Ta3Mo [No. 71] | DFT-r2SCAN | unit-cell volume (Z = 2): 138.9 Å³ | volume per atom: 17.36 Å³
CoCu2Ga7 [No. 128] | DFT-r2SCAN | unit-cell volume (Z = 4): 584.0 Å³